We ran PBEsol+DMFT on a (101)-oriented film of Co2MoTi3 (t_film ≈ 9 Å, surface ∥ parent {310}_cubic, outermost Co → Ru) and found that its Sommerfeld coefficient is 23.160 mJ/(mol K²).

We ran PBEsol+DMFT on NiIr2Ti (I-4m2) (keeping the TiCo2Ni lattice) and found that its Sommerfeld coefficient is 15.048 mJ/(mol K²).

We ran PBEsol+DMFT on NbAlCo4 (F-43m) (1 + 1 superlattice) and found that its Sommerfeld coefficient is 25.116 mJ/(mol K²).

When NiAs-type NbS (P63/mmc) (+1.5% biaxial strain in the (10-10) plane) is calculated with PBEsol+DMFT, the Sommerfeld coefficient is 3.862 mJ/(mol K²).

When Ni8Al3C (P422) is calculated with PBEsol+DMFT, the Sommerfeld coefficient is 24.67 mJ/(mol K²).

We ran PBEsol+DMFT on Nb7Hf2 (C2/m) and found that its Sommerfeld coefficient is 32.805 mJ/(mol K²).

When SnAu4Pd (P-1) is calculated with PBEsol+DMFT, the Sommerfeld coefficient is 4.248 mJ/(mol K²).

When V2Zr2B3 (C2/m) is calculated with PBEsol+DMFT, the Sommerfeld coefficient is 10.815 mJ/(mol K²).

When Ni2La2O3N (Fmmm) is calculated with PBEsol+DMFT, the Sommerfeld coefficient is 17.816 mJ/(mol K²).

We ran PBEsol+DMFT on NiRhSrSb2 (P4/nmm) (remark: doubtful: the k-mesh, or the interpolation on it, may be too coarse) and found that its Sommerfeld coefficient is 10.945 mJ/(mol K²).

When Ti3RuAg4 (P4/mmm) is calculated with PBEsol+DMFT, the Sommerfeld coefficient is 27.936 mJ/(mol K²).

When alpha-Ti (P63/mmc) is calculated with PBEsol+DMFT, the Sommerfeld coefficient is 2.699 mJ/(mol K²). When it is measured, the Sommerfeld coefficient is 3.32 mJ/(mol K²) (hcp).